DFT results

crystal & space group & system & method & remark & result \\
\hline
V$_{3}$Br$_{8}$ & R$\bar{3}$m, #166 & - & r²SCAN+U+rVV10 & - & degree of spin polarization of the current 100 % \\
La2W2O9 & P-1 & N on O's site, site 2i at 0.49 0.15 0.72 & r²SCAN with HSE06 band edges & further charges may be stable & ZPL energy for electron capture by the 0 charge state 2.66 eV; reorganisation energy λ for electron capture by a centre of charge 0 1.30 eV; ⟨ħω⟩ (e⁻ capture, initial q = 0) 55 meV; lower bound on the Huang–Rhys factor S for electron capture in charge state 0 23.6; configuration-coordinate crossing-point barrier for electron capture by the 0 charge state 0.35 eV; photoluminescence peak energy for radiative recombination of a conduction-band electron with the defect in charge state 0 1.36 eV \\
Mg$_{4}$Pt$_{2}$InSi & P$\bar{6}$m2, #187 & - & DFT-r2SCAN & - & real permittivity ε′ at 633 nm -3.3; imaginary part of the dielectric function at 633 nm 20 \\
AuTaO$_{3}$ & R$\bar{3}$c, #167 & lattice parameters set to AgTaO$_{3}$ values & SevenNet-l3i5+D3(BJ) (machine-learned potential) & - & softest optical mode frequency at q = 0 (negative if unstable) -46.88 cm⁻¹ \\
Mg$_{8}$TiSi$_{3}$S$_{16}$ & Pm, #6 & - & SOGGA & - & hole effective mass m$_{h}$* harmonically averaged over directions 0.920 m_0 \\
Li$_{2}$YBiS$_{4}$ & P2/m, #10 & - & r²SCAN shifted to the HSE06 gap + SOC & - & calculated absorption onset energy minus bandgap 0.46 eV; direct absorption onset at α = 10 μm⁻¹ 2.69 eV; direct contribution to the absorption coefficient at 589 nm 0.00 per μm; η$_{max}$ of an ideal 0.5 μm thick solar cell (direct transitions only) 10.1 % \\
Mg2PtAl6 & P-3m1 & - & DFT-r2SCAN & - & calculated E$_{g}$^SOC 0.00 eV \\
Au$_{3}$PoO$_{6}$ & C2/m, #12 & - & r²SCAN shifted to the HSE06 gap & - & static index of refraction (electronic only) 4.34; high-frequency dielectric constant ε$_{∞}$ 18.8; Δn (long-wavelength limit) 3.106; optical anisotropy Δn (589 nm) 2.377; direct absorption onset at α = 1 μm⁻¹ 1.12 eV \\
Ag$_{2}$SnSe$_{3}$ & Imm2, #44 & - & r²SCAN + SOC & The undoped crystal's own electrons and holes change the coefficient by 10 μV/K or more up to 10²⁰ per cm³ at 300 K, up to 10²⁰ at 600 K and up to 10²⁰ at 900 K, and the second set's often at heavier doping and lower temperature too. Those values, of which some even have their sign reversed, hang on the overlap, and on giving electrons and holes the same relaxation time. r2SCAN can close a real gap & thermoelectric power of the undoped crystal at 300 K with density-of-states scattering -73 uV/K; thermoelectric power of the undoped crystal at 600 K with density-of-states scattering -43 uV/K; thermoelectric power of the undoped crystal at 900 K with density-of-states scattering -35 uV/K \\
Na$_{5}$NpTe$_{4}$ & Immm, #71 & - & r²SCAN+rVV10 & - & hull distance 67 meV/atom; cohesive energy E$_{c}$ 3.19 eV/atom; calculated density 4.22 g/cm3; SOC-corrected formation energy -1.102 eV/atom \\
NiCu$_{2}$Pt & P4/mmm, #123 & - & DFT-HSE06 & - & calculated band gap E$_{g}$ 0.00 eV \\
Zr$_{6}$IrC$_{4}$ & Cmcm, #63 & - & DFT-r2SCAN & - & density of states at the Fermi energy 0.25 per eV per atom \\
ZnB3O4(OH)3 & P21/c & - & DFT-r2SCAN & - & B$_{0}$ 64 GPa \\
AgZn$_{8}$ & I4/mmm, #139 & - & DFT-r2SCAN & - & absorption cross section per particle volume (C$_{abs}$/V) for a small sphere immersed in water, 400 to 700 nm 8.7 μm²/μm³; absorption cross section per particle volume (C$_{abs}$/V) for a small sphere immersed in water, 700 to 1350 nm 0.77 μm²/μm³ \\
Cd15ZnSe16S16 & R3 & - & G0W0 with spin-orbit coupling & - & calculated band gap E$_{g}$ 2.00 eV \\
MoCrPt$_{6}$ & P4/mmm, #123 & - & DFT (LDA) & - & net spin moment 0.51 μB per atom \\
YVSbO$_{6}$ & Cc, #9 & - & r²SCAN+U & - & calculated band gap E$_{g}$ 1.24 eV \\
Ba$_{3}$Lu$_{2}$Zn$_{5}$O$_{11}$ & F$\bar{4}$3m, #216 & - & DFT-r2SCAN & - & rate of change of the band gap with pressure 15.0 meV/GPa; calculated dE_g/d ln V -1.63 eV; calculated volume deformation potential of the minimum direct band gap -1.63 eV; modulus of hydrostatic compression 109 GPa \\
Rb2HoGaI6 & R-3 & - & r²SCAN+rVV10 & - & V/N 43.3 Å3/atom \\
LiSrCuF$_{6}$ & P312, #149 & - & DFT-PBEsol & - & elastic stiffness constant C$_{44}$ 38.32 GPa; maximum atom-resolved spin moment 1.129 μ_B; ν$_{VRH}$ 0.308; longitudinal sound velocity v$_{l}$ (polycrystalline) 4.983 km/s; transverse sound velocity v$_{t}$ of the polycrystalline aggregate 2.625 km/s; Debye temperature from elastic constants 370.7 K \\
Cu3Au(111) on TiSi-ended Ti5Si3(10−11) (Mn5Si3 structure) & - & - & r²SCAN+rVV10 & this method failed its lab check & work of separation 3.37 J/m²; work of adhesion (capped at twice the metal surface energy) 3.26 J/m²; contact angle 0 ° \\
BiCrO4F & P21/c & temperature: 300 & r²SCAN+U & - & largest principal value of the r2SCAN+U BTE lattice thermal conductivity tensor at 300 K 1.14 W m⁻¹ K⁻¹; orientation-averaged κ$_{ph}$ at 300 K with all elements monoisotopic (Boltzmann transport, r2SCAN with a Hubbard U correction) 0.95 W m⁻¹ K⁻¹; four-phonon contribution to the total scattering rate of heat-carrying phonons at 300 K (BTE, r2SCAN+U) 17.0 %; thermal-conductivity-weighted median phonon mean free path Λ$_{50}$ at 300 K (Boltzmann transport, r2SCAN with Hubbard U) 5.9 nm; BTE-calculated LTC along the a axis at 300 K using r2SCAN+U 0.89 W m⁻¹ K⁻¹; r2SCAN+U phonon thermal conductivity in the b direction at 300 K from the Boltzmann transport equation 0.81 W m⁻¹ K⁻¹ \\
Co14NiPd & Amm2 & - & DFT-r2SCAN & - & V$_{zz}$(Ni) 0.84 ×10²¹ V/m²; EFG asymmetry (Ni) 0.35; magnitude of e²qQ/h at the Ni site 3.28 MHz; highest ν$_{NQR}$(Ni) 1.67 MHz; V$_{zz}$(Pd) 1.43 ×10²¹ V/m²; EFG asymmetry (Pd) 0.22 \\
Hf$_{2}$Zn$_{3}$Ga & Fmmm, #69 & - & DFT-r2SCAN & - & B$_{0}$ 126 GPa \\